## Sc4Se3S2 [C2/m]
r²SCAN results
ρλ figure of merit along the worst transport axis: 26.6 ×10⁻¹⁶ Ω m²

## YAgZn17 [R3m]
r²SCAN results
ρλ figure of merit along the worst transport axis: 24.2 ×10⁻¹⁶ Ω m²

## BaCaGa4 [Imm2, #44]
r²SCAN results
ρλ figure of merit along the worst transport axis: 58.6 ×10⁻¹⁶ Ω m²

## TiMo [Cmmm, #65]
r²SCAN results
ρλ figure of merit along the worst transport axis: 6.00 ×10⁻¹⁶ Ω m²

## Y3Mg3NiPt2 [P-62m, #189]
r²SCAN results
ρλ figure of merit along the worst transport axis: 26.4 ×10⁻¹⁶ Ω m²

## MgTiIr2 [P4/mmm, #123]
r²SCAN results
ρλ figure of merit along the worst transport axis: 245 ×10⁻¹⁶ Ω m²

## Y6Mg3Zn [P21/m, #11]
r²SCAN results
ρλ figure of merit along the worst transport axis: 54.5 ×10⁻¹⁶ Ω m²
charge-current spin polarization P_j: -11 %

## La3Mg7Ag2 [R-3m, #166]
r²SCAN results
ρλ figure of merit along the worst transport axis: 18.6 ×10⁻¹⁶ Ω m²